Computed values

Within r2SCAN+rVV10, SrPdO3 (space group Pnma) is found to have a theoretical density of 6.02 g/cc, a ΔE vs. competing phases of -16 meV/atom and a cohesive energy (E_coh) of 4.68 eV per atom.